According to r²SCAN, ZnSeO3·H2O (P21/c) has a unit cell volume of 361.9 Å³ and a number of formula units Z of 4.